First-principles data

HfPt7Si8 (space group Pm) by DFT-PBEsol -> unit-cell volume 244.6 Å³, number of atoms in the cell 16
Na2Cu2F7 (space group C2/c) by DFT (r2SCAN) -> unit cell volume 530.6 Å³, number of atoms in the cell 44
Sr2InGa3O8 (space group R-3m) by DFT (r2SCAN) -> unit-cell volume (hexagonal axes) 551.7 Å³, number of atoms in the cell 42
LaRh2Ga2 (space group P4/nmm) by r²SCAN+rVV10 -> volume of the conventional unit cell 186.1 Å³, number of formula units Z 2
LaAlSe3 (space group I-4m2) by PET-OMat-S+D3(BJ) (machine-learned potential) -> cell volume 291.7 Å³, number of atoms in the cell 10
LiHfRhSi (space group F-43m) by DFT-PBEsol -> volume of the unit cell (Z = 4) 227.4 Å³, volume per atom 14.21 Å³
Pb3ZrO8 (space group R-3) by DFT (r2SCAN) -> unit cell volume (hexagonal axes, Z = 3) 452.2 Å³
Bi2Se2Te (space group I4/mmm) by DFT (r2SCAN) -> unit-cell volume 306.9 Å³, number of formula units Z 2, volume per atom 30.69 Å³
rock salt silver monobromide by GFN1-xTB (tight binding) -> conventional cell volume (8 atoms) 201.1 Å³, volume per atom 25.13 Å³
Zr2VGe6 (space group C222) by HSEsol -> unit cell volume 293.5 Å³, number of atoms in the cell 18
NbIr4Al5 (space group P4/mmm) by DFT (r2SCAN) -> unit cell volume (10 atoms) 140.5 Å³
YMoAlC (space group I4mm) by DFT (r2SCAN) -> volume of the conventional unit cell 131.2 Å³, number of atoms in the cell 8
Ge2Sb4Se3 (space group R-3m) by r²SCAN+D4 -> unit-cell volume (hexagonal axes) 754.1 Å³, number of formula units Z 3, volume per atom 27.93 Å³
SnSiGe2 (space group Pmm2) by DFT-PBEsol -> volume of the unit cell 99.28 Å³, number of formula units Z 1
Pb4SnS5 (space group I4/m) by PET-OMat-S (machine-learned potential) -> cell volume V (20 atoms) 532.7 Å³
Na3TlF6 (space group R3) by r²SCAN+rVV10 -> unit cell volume (hexagonal axes, Z = 3) 417.9 Å³
La5AuZn4 (space group P4/mmm) by DFT (r2SCAN) -> cell volume V 265.1 Å³, number of formula units Z 1, volume per atom 26.51 Å³
ScGaAl2N4 (space group Pmm2) by PET-OMat-S (machine-learned potential) -> unit-cell volume 95.00 Å³, number of formula units Z 1
Ag2CuAl4 (space group Imm2) by DFT-PBEsol -> cell volume 215.6 Å³, number of formula units Z 2
CuCoInO4 (space group P2_1/c) by r²SCAN+U -> volume of the conventional unit cell 321.7 Å³, number of atoms in the cell 28
Tl2HgGeTe4 (space group I-42m) by DFT (r2SCAN) -> unit cell volume 525.9 Å³, number of atoms in the cell 16
SmZn9 (space group P6/mmm) by r²SCAN+rVV10 -> unit cell volume (Z = 1) 158.0 Å³
Ru5Ir3Ag2 (space group Cmmm) by PET-OMat-S (machine-learned potential) -> cell volume (20 atoms) 294.3 Å³, volume per atom 14.72 Å³
CdTiTeO6 (space group P312) by hybrid DFT (HSE06) -> cell volume (9 atoms) 111.1 Å³, volume per atom 12.35 Å³
ThPd (space group Pnma) by r²SCAN+rVV10 -> conventional cell volume 192.6 Å³, number of formula units Z 4
RbTlSb (space group C2/m) by r²SCAN+rVV10 -> unit cell volume (Z = 4) 437.0 Å³, volume per atom 36.42 Å³
Ti2SnB (space group R-3m) by BEEF-vdW -> unit cell volume (hexagonal axes) 368.9 Å³, number of atoms in the cell 24
Ta3Al5 (space group Cmmm) by PET-OMAD-S (machine-learned potential) -> cell volume V (16 atoms) 256.5 Å³
La7SiBi2N2 (space group I4/mmm) by r²SCAN+rVV10 -> conventional cell volume (Z = 2) 664.8 Å³
chalcopyrite cadmium germanium diphosphide (space group I-42d) by DFT (LDA) -> cell volume (Z = 4) 345.3 Å³
GeHfO4 (space group Cmmm) by DFT-PBEsol -> volume of the unit cell 132.6 Å³, number of atoms in the cell 12
ZrPd5Zn4 (space group P4/mmm) by DFT (r2SCAN) -> unit-cell volume 147.5 Å³, number of atoms in the cell 10